First-principles data

ZrWC2 in P-6m2 by GGA-PBEsol -> N(E) within ~0.2 eV of E_F 0.172 states/eV per atom, mean Fermi velocity ⟨v_F⟩ 4.915 10⁵ m/s, polycrystalline shear modulus in the Voigt-Reuss-Hill approximation 162.8 GPa, polycrystalline Young's modulus (Hill) 415.3 GPa, elastic stiffness constant C11 555.3 GPa, elastic stiffness constant C12 192.7 GPa
RuPd4AlI2 in I4/mmm, sheet, 2 ML by rev-vdW-DF2 -> N(E) within ~0.2 eV of E_F 0.788 states/eV per atom
rocksalt HfN by GGA-PBE -> N(E) within ~0.2 eV of E_F 0.312 states/eV per atom, mean Fermi velocity ⟨v_F⟩ 10.64 10⁵ m/s, polycrystalline shear modulus in the Voigt-Reuss-Hill approximation 156.8 GPa, polycrystalline Young's modulus (Hill) 394.6 GPa, elastic stiffness constant C11 594.1 GPa, elastic stiffness constant C12 110.6 GPa; vs lab value: shear modulus = 202 GPa (cubic), Young's modulus = 498 GPa (rock salt, orientation average from single-crystal elastic constants), C11 = 679 GPa (rock salt), C12 = 119 GPa (rock salt)
B2 RuGa in Pm-3m, in the RuAl lattice by AM05 -> N(E) within ~0.2 eV of E_F 0.865 states/eV per atom, mean Fermi velocity ⟨v_F⟩ 4.911 10⁵ m/s
delta′-NbN in P63/mmc by GGA-PBE -> N(E) within ~0.2 eV of E_F 0.212 states/eV per atom, mean Fermi velocity ⟨v_F⟩ 4.340 10⁵ m/s
RuCoSi2 in P4/mmm by GGA-PBE -> N(E) within ~0.2 eV of E_F 0.490 states/eV per atom, mean Fermi velocity ⟨v_F⟩ 3.757 10⁵ m/s, polycrystalline shear modulus in the Voigt-Reuss-Hill approximation 77.08 GPa, polycrystalline Young's modulus (Hill) 208.2 GPa, elastic stiffness constant C11 351.6 GPa, elastic stiffness constant C12 188.1 GPa
AuIn2 in Fm-3m, -0.8% biaxial strain in the (001) plane by LDA -> N(E) within ~0.2 eV of E_F 0.341 states/eV per atom, mean Fermi velocity ⟨v_F⟩ 11.51 10⁵ m/s
Ti2CGe MAX phase in P63/mmc by GGA-PBE -> N(E) within ~0.2 eV of E_F 0.400 states/eV per atom
ZrIrSi3 in I4mm, in the LaIrSi3 lattice by r²SCAN+rVV10 -> N(E) within ~0.2 eV of E_F 0.404 states/eV per atom
Mo3Al in Pm-3m by GGA-PBE -> N(E) within ~0.2 eV of E_F 0.802 states/eV per atom, mean Fermi velocity ⟨v_F⟩ 4.386 10⁵ m/s, elastic stiffness constant C11 193.6 GPa, elastic stiffness constant C12 222.9 GPa, elastic stiffness constant C44 78.27 GPa
LuLi in Pm-3m by r²SCAN -> N(E) within ~0.2 eV of E_F 0.894 states/eV per atom, mean Fermi velocity ⟨v_F⟩ 3.752 10⁵ m/s, polycrystalline shear modulus in the Voigt-Reuss-Hill approximation 22.19 GPa, polycrystalline Young's modulus (Hill) 54.79 GPa, elastic stiffness constant C11 53.68 GPa, elastic stiffness constant C12 24.81 GPa
AuGa2 in Fm-3m, +3% [001] uniaxial strain by GGA-PBE -> N(E) within ~0.2 eV of E_F 0.332 states/eV per atom, mean Fermi velocity ⟨v_F⟩ 10.96 10⁵ m/s, strain energy 1.576 meV/atom, applied uniaxial stress (σ > 0 for tension) 0.925 GPa